[DFT-LDA] LaInTe2 (space group R3m, no. 160): unit cell volume (hexagonal axes, 12 atoms) = 419.9 Å³, volume per atom = 34.99 Å³
[DFT-LDA] SnCdO2 (space group P4/nmm, no. 129): unit cell volume = 151.8 Å³, number of atoms in the cell = 8, volume per atom = 18.97 Å³
[r2SCAN meta-GGA] BeIn2Se4 (space group I-42m, no. 121): unit cell volume = 365.8 Å³, number of formula units Z = 2
[r2SCAN meta-GGA] HgCd2ZnO4 (space group I-4, no. 82): unit cell volume = 245.3 Å³, number of formula units Z = 2